formula  space group  case  functional  remark  result
double perovskite Ba2NbO6Sc  -  -  r2SCAN shifted to the HSE06 gap  -  static index of refraction (electronic only) 2.11; electronic dielectric constant 4.47; refractive index n (λ = 589 nm) 2.17; V-number 28; lowest photon energy with direct absorption coefficient α_dir ≥ 1 μm⁻¹ 4.47 eV; calculated absorption onset relative to the band gap 0.24 eV
MgB12C2  C2/c  -  r2SCAN  without LO-TO splitting  highest phonon wavenumber at q = 0 (without LO–TO splitting) 1103 cm^-1
C3Ca3Se  #187  -2.25% strain applied along the [0001] axis  WC  -  E(ε) − E(0) 3.887 meV atom⁻¹; axial stress under uniaxial loading (tensile positive) -2.853 GPa
CuMn5S8  #216  -  r2SCAN  -  D(E) averaged from about 0.4 eV below to about 0.4 eV above E_F 0.539 states/eV per atom; degree of spin polarisation around E_F 41.85 %; largest on-site spin moment 3.759 μB
NbNiO6Sr2  #12  -  r2SCAN+U  -  nearest-neighbour Ni–O distance 1.96 Å; nearest-neighbour Nb–O distance 1.97 Å; nearest-neighbour Sr–O distance 2.61 Å
MnPRu  #14  -  r2SCAN  -  plasma frequency 1.72 eV; rms band velocity at the Fermi level 1.50 ×10⁵ m/s; bulk resistivity × electron mean free path 27.8 ×10⁻¹⁶ Ω m²; minimum plasma energy ħω_p 1.53 eV; max. plasma freq. 1.89 eV; ρλ product along the best axis 22.7 ×10⁻¹⁶ Ω m²
CsMo3S3  #176  -  r2SCAN+SOC  The undoped crystal's own electrons and holes change the coefficient by 10 μV/K or more up to 10²⁰ per cm³ at 300 K, up to 10²⁰ at 600 K and up to 10²⁰ at 900 K, and the second set's often at heavier doping and lower temperature too. Those values, of which some even have their sign reversed, hang on the gap, and on giving electrons and holes the same relaxation time. r2SCAN usually makes a gap too narrow. HSE06 gives these bands a gap of 0.02 eV  intrinsic a-axis thermopower at 300 K 14 μV/K; intrinsic a-axis thermopower at 600 K -4 μV/K; intrinsic a-axis thermopower at 900 K -94 μV/K; undoped thermopower at 300 K with ∇T along c -1 μV/K; undoped thermopower at 600 K with ∇T along c -2 μV/K; undoped thermopower at 900 K with ∇T along c -3 μV/K
CaGaIn  #187  -  r2SCAN  -  per-atom electron population of the occupied In(5s) states 1.2; normalized first moment of the occupied In 5s projected density of states about E_F -6.33 eV; per-atom electron population of the occupied In(5p) states 2.5; normalized first moment of the occupied In 5p projected density of states about E_F -2.85 eV; per-atom electron population of the occupied Ga(4s) states 1.2; normalized first moment of the occupied Ga 4s projected density of states about E_F -6.88 eV
BHf3N3Zr  #221  -  r2SCAN  -  incompressibility 246 GPa
wurtzite gallium nitride  #186  vacancy–magnesium complex (V_{Ga}–Mg_{Ga})  HSE06  the host may rearrange around Mg_Ga–v_Ga(0); Mg_Ga–v_Ga can rearrange into a lower defect  association energy (positive means attraction) for Mg_{Ga}^- + V_{Ga}^+ -> (Mg_{Ga}-V_{Ga})^0 0.52 eV
CuGe2O5  #11  -  r2SCAN+U+rVV10  -  total magnetic moment per atom 0.0 μB per atom
GeHgS  #59  (012) surface plane, Ge-terminated, with Hg beneath  r2SCAN+rVV10  -  WF 4.1 eV